Formula; Symmetry; Functional; Result
GeNbTe4Ti; R3m; r²SCAN+rVV10; "unit cell volume (hexagonal axes) 561.3 Å³; number of atoms in the cell 21; volume per atom 26.73 Å³"
AuBiO5S; P21/c; r²SCAN+rVV10; "unit cell volume 476.8 Å³; number of formula units Z 4"
barium indate; P21/c; SevenNet-l3i5 (machine-learned potential); "unit cell volume 427.6 Å³; number of formula units Z 2"
Sc3Te2; Pnma; r²SCAN; volume of the unit cell (Z = 4) 477.4 Å³
Ir3Se4; R-3m; rev-vdW-DF2; "unit cell volume (hexagonal axes) 421.3 Å³; number of formula units Z 3; volume per atom 20.06 Å³"
GeNb2; Fddd; r²SCAN; "volume of the conventional unit cell 818.4 Å³; number of atoms in the cell 48"
Cl8H2IRb; P-1; r²SCAN+rVV10; "volume of the conventional unit cell 329.9 Å³; number of formula units Z 1; volume per atom 27.49 Å³"
AlGa3N4; I-42m; LDA; "volume of the conventional unit cell 174.6 Å³; number of atoms in the cell 16; volume per atom 10.91 Å³"